Within r2SCAN+U, Ba2Fe(BO3)2 [#2] (remark: without LO-TO splitting) is found to have a highest zone-center phonon of 1233 cm⁻¹. TaRu5 [Cmmm] was studied in PET-OMat-S (machine-learned potential) (remark: without LO-TO splitting), where its highest zone-center phonon equals 222 cm⁻¹. Within GGA-PBEsol, KCoO2 [#194] (remark: without LO-TO splitting) is found to have a highest zone-center phonon of 581 cm⁻¹. RhNiZn2 [#123] was studied in SOGGA (remark: without LO-TO splitting), where its highest zone-center phonon equals 288 cm⁻¹. Nb11Os [#71] was studied in SevenNet-0 (machine-learned potential) (remark: without LO-TO splitting), where its highest zone-center phonon equals 168 cm⁻¹. Within PET-OMAD-S (machine-learned potential), LaPt2Ge2 [#139] (lattice fixed to that of LaFe2Ge2) (remark: without LO-TO splitting) is found to have a highest zone-center phonon of 326 cm⁻¹. Ba2Ga3Si [#191] (-3% equibiaxial strain in (11-20)) was studied in GGA-PBEsol (remark: without LO-TO splitting), where its highest zone-center phonon equals 343 cm⁻¹. Within r²SCAN, La6Cu6O17 [#149] (remark: without LO-TO splitting) is found to have a highest zone-center phonon of 675 cm⁻¹. lithium zinc germanate (Li2ZnGeO4) [#7] was studied in HSE (remark: without LO-TO splitting), where its highest zone-center phonon equals 763 cm⁻¹. Cu4HfTe4 [I-42m] was studied in r2SCAN+rVV10 (remark: without LO-TO splitting), where its highest zone-center phonon equals 218 cm⁻¹. barium pyrovanadate (Ba2V2O7) [#2] was studied in r²SCAN (remark: without LO-TO splitting), where its highest zone-center phonon equals 935 cm⁻¹. HgMg3S4 [#160] was studied in GGA-PBEsol (remark: without LO-TO splitting), where its highest zone-center phonon equals 385 cm⁻¹.